Within GGA-PBEsol, BaSrHf2O6 (barium strontium hafnium oxide) (P4/mmm, #123) is found to have a volume of the unit cell (10 atoms) of 139.9 Å³.
CeCuOS (P4/nmm, #129) was studied in r²SCAN, where its unit cell volume equals 131.5 Å³ and its number of formula units Z equals 2.